## Sr2AgHg2V3O12 (space group I41/acd), temperature: 300
Boltzmann equation in r2SCAN results
average frequency-normalised phonon broadening at 300 K at the r2SCAN level: 9.6 %

## telluronevskite (Bi3TeSe2) (space group P-3m1), temperature: 300
Boltzmann equation in r2SCAN+rVV10 results
average frequency-normalised phonon broadening at 300 K at the r2SCAN level: 3.4 %
Wigner coherence term as a fraction of the total lattice thermal conductivity at 300 K (r2SCAN, Boltzmann transport): 10.66 %